First-principles data

1. orthorhombic MgCu₂O₃ [Pmmn], Bi-on-Cu substitution (Bi_Cu), 12.5% Bi substitution: LDA density of electronic states g(E) within roughly 0.4 eV on either side of the Fermi level 0.403 states/eV per atom
2. tetragonal NbFeNiGa [I4̄m2]: HSE06 density of electronic states g(E) within roughly 0.4 eV on either side of the Fermi level 0.326 states/eV per atom, spin polarization ratio near the Fermi energy -23.27 %, maximum local spin moment 2.116 μB
3. trigonal Ag₂Ti₂HfS₆ [P3̄1m], neutral S-site vacancy (V_S), 33-atom supercell: PBEsol density of electronic states g(E) within roughly 0.4 eV on either side of the Fermi level 0.514 states/eV per atom
4. Sr2RuZnO6 [C2/m]: BEEF-vdW density of electronic states g(E) within roughly 0.4 eV on either side of the Fermi level 0.357 states/eV per atom, spin polarization ratio near the Fermi energy 82.26 %, maximum local spin moment 1.296 μB
5. tetragonal V₂CrCo [P4/mmm], neutral antisite Co on the Cr sublattice (Co_Cr), 32-atom supercell: r2SCAN (remark: doubtful) density of electronic states g(E) within roughly 0.4 eV on either side of the Fermi level 0.754 states/eV per atom, spin polarization ratio near the Fermi energy 62.51 %, total spin magnetic moment of the cell 11.48 μB, maximum local spin moment 1.394 μB
6. monoclinic Ta₂V₂GaGe [C2/m]: BEEF-vdW density of electronic states g(E) within roughly 0.4 eV on either side of the Fermi level 0.725 states/eV per atom
7. tetragonal YV₄Fe₈ [I4/mmm]: vdW-DF-cx density of electronic states g(E) within roughly 0.4 eV on either side of the Fermi level 1.173 states/eV per atom, spin polarization ratio near the Fermi energy -4.94 %, maximum local spin moment 1.245 μB